{"formula": "Cd3B2O6", "sg": "R-3c", "xc": "r2SCAN", "cell volume V (hexagonal axes, Z = 6) [Å³]": 747.1}
{"formula": "AlB2-type YSi2", "xc": "LDA", "volume of the conventional unit cell [Å³]": 54.17, "number of atoms in the cell": 3}
{"formula": "AlB3As4", "sg": "Pmm2", "xc": "PBE+D3(BJ)", "cell volume [Å³]": 152.5, "number of formula units Z": 1}
{"formula": "TiWS2Se2", "sg": "P-3m1", "xc": "SCAN+rVV10", "unit-cell volume [Å³]": 117.2, "number of atoms in the cell": 6, "volume per atom [Å³]": 19.53}
{"formula": "ScLuC", "sg": "C2/m", "xc": "r2SCAN", "volume of the conventional unit cell (Z = 4) [Å³]": 229.7}
{"formula": "AlPt2", "sg": "Pnma", "xc": "PET-OMat-S (machine-learned potential)", "cell volume V [Å³]": 179.1, "number of formula units Z": 4, "volume per atom [Å³]": 14.92}
{"formula": "Ga2NbTi2", "sg": "P4/mbm", "xc": "r2SCAN", "volume of the unit cell [Å³]": 163.4, "number of formula units Z": 2, "volume per atom [Å³]": 16.34}
{"formula": "KLi2VO4", "sg": "I-42m", "xc": "MS2", "unit cell volume [Å³]": 199.0, "number of atoms in the cell": 16, "volume per atom [Å³]": 12.44}
{"formula": "Zr3GeO8", "sg": "I-42m", "xc": "HSE06", "unit cell volume [Å³]": 261.4, "number of formula units Z": 2}
{"formula": "NpPa2AcO8", "sg": "I-4m2", "xc": "r2SCAN", "unit cell volume (Z = 2) [Å³]": 340.3}
{"formula": "FrAtBrCl", "sg": "R3m", "xc": "PBEsol", "unit cell volume (hexagonal axes) [Å³]": 463.1, "number of formula units Z": 3}
{"formula": "WGeSi", "sg": "C2/c", "xc": "r2SCAN", "unit cell volume [Å³]": 170.7, "number of formula units Z": 4}
{"formula": "V5AlC2", "sg": "Immm", "xc": "r2SCAN", "cell volume [Å³]": 182.9, "number of formula units Z": 2}
{"formula": "HgNa2Ge", "sg": "Cmcm", "xc": "r2SCAN", "unit cell volume [Å³]": 405.4, "number of formula units Z": 4}
{"formula": "H3BO3", "sg": "R-3", "xc": "r²SCAN+rVV10", "cell volume (hexagonal axes, 42 atoms) [Å³]": 373.8, "volume per atom [Å³]": 8.900}
{"formula": "SnSi5GeC5", "sg": "Pm", "xc": "PBE", "unit cell volume [Å³]": 155.6, "number of formula units Z": 1}
{"formula": "YbLaSe3", "sg": "Cmcm", "xc": "r²SCAN+rVV10", "unit cell volume (Z = 4) [Å³]": 535.0}
{"formula": "Al2Ga3N2Sb3", "sg": "I-4m2", "xc": "MACE-MPA-0 (machine-learned potential)", "remark": "doubtful: it relaxed to a cell whose proportions differ from the given one's by over 8%", "conventional cell volume (20 atoms) [Å³]": 400.4}
{"formula": "CuAg4NCl2", "sg": "Immm", "xc": "r2SCAN", "volume of the unit cell (16 atoms) [Å³]": 315.8}
{"formula": "K2CuFeH6", "sg": "P4/mmm", "xc": "PBE", "unit cell volume (Z = 1) [Å³]": 112.8, "volume per atom [Å³]": 11.28}
{"formula": "GaLiO2", "sg": "Imma", "xc": "PBEsol", "unit cell volume [Å³]": 273.0, "number of atoms in the cell": 32}
{"formula": "ZnIrHf", "sg": "Pnma", "xc": "r2SCAN", "unit cell volume [Å³]": 201.5, "number of formula units Z": 4}
{"formula": "AlGa2In2N5", "sg": "C222", "xc": "PET-OMAD-S (machine-learned potential)", "unit-cell volume (40 atoms) [Å³]": 508.9}
{"formula": "VBiO4", "sg": "C2", "xc": "HSE06", "unit cell volume (Z = 2) [Å³]": 199.1, "volume per atom [Å³]": 16.59}